DFT results

| Compound | Space group | Case | Functional | Result |
|---|---|---|---|---|
| Ta2NbC2Si | I4mm | on the lattice of Ta2VC2Si | optB86b-vdW | density of states within about 0.2 eV of the Fermi level 0.246 states/eV per atom |
| tetragonal PtTiO$_{4}$ | I4$_{1}$md, no. 109 | - | DFT-r2SCAN | largest shear thickness coupling k2 0.2 %; largest clamped film e31f 0.48 C/m²; largest harvesting figure 0.7 GPa |